Crystal & Symmetry & Method & Result \\
\hline
Cs2TeBrClF4 & P21/c & DFT-r2SCAN & cell volume (Z = 4) 1045 Å³ \\
Ti2NbZn & Fm-3m, #225 & rMS-RPBEl & cell volume 261.4 Å³; number of atoms in the cell 16 \\
BaZnCdO3 & Imm2, #44 & DFT-r2SCAN & cell volume 177.0 Å³; number of atoms in the cell 12 \\
HgZnSeTe & R3m, #160 & PET-MAD-S 1.6+D3(BJ) (machine-learned potential) & cell volume (hexagonal axes) 340.2 Å³; number of formula units Z 3 \\